Computed values

Mo2Sr5N7 in P-1, No. 2, N monovacancy (V_N), Wyckoff position 2i (0.47, 0.35, 0.42), at the chemical potential limit that most favours the defect; r²SCAN with HSE06 band edges (remark: further charges may be stable); defect formation energy of the +1 charge state for EF at the valence band edge 0.36 eV; defect formation energy of the 0 charge state for EF at the valence band edge 1.86 eV
SrS3 in P-42_1m, No. 113, H in an interstitial position (H_i), defect formation energy minimized over growth conditions; r²SCAN with HSE06 band edges; defect formation energy of the +1 charge state for EF at the valence band edge 0.59 eV; defect formation energy of the 0 charge state for EF at the valence band edge 1.71 eV; defect formation energy of the -1 charge state for EF at the valence band edge 2.88 eV
ordered MgTe0.5Se0.5 in Cm, No. 8, N-on-Te substitution (N_Te), at (0.67, 0, 0.53) on Wyckoff site 2a, growth optimized to form this defect; r²SCAN+rVV10 with HSE06 band edges (remark: further charges may be stable); defect formation energy of the 0 charge state for EF at the valence band edge 2.43 eV; defect formation energy of the -1 charge state for EF at the valence band edge 3.02 eV
Cu2InAlSe4 in I-42m, Nd on In's site, in the growth that favours it most; r²SCAN with HSE06 band edges; defect formation energy of the 0 charge state for EF at the valence band edge 1.04 eV
SnGa4O7 in Pmn2_1, No. 31, Sn self-interstitial (Sn_i), defect formation energy minimized over growth conditions; r²SCAN with HSE06 band edges (remark: further charges may be stable); defect formation energy of the +2 charge state for EF at the valence band edge -2.45 eV; defect formation energy of the +1 charge state for EF at the valence band edge 1.22 eV; defect formation energy of the 0 charge state for EF at the valence band edge 3.04 eV
ZrO2 in P4_2/nmc, No. 137, Pd-on-Zr substitution (Pd_Zr), defect formation energy minimized over growth conditions; r²SCAN with HSE06 band edges; defect formation energy of the -4 charge state for EF at the valence band edge 16.08 eV
AgNbP2O8 in C2/m, No. 12, Ag monovacancy (V_Ag), defect formation energy minimized over growth conditions; r²SCAN with HSE06 band edges (remark: further charges may be stable); defect formation energy of the -1 charge state for EF at the valence band edge 2.27 eV
SrSc2Se4O12 in P-1, No. 2, Zr-on-Sc substitution (Zr_Sc), 1e site at (0.5, 0.5, 0), most favorable growth conditions for the defect; r²SCAN with HSE06 band edges (remark: further charges may be stable); defect formation energy of the +1 charge state for EF at the valence band edge -1.83 eV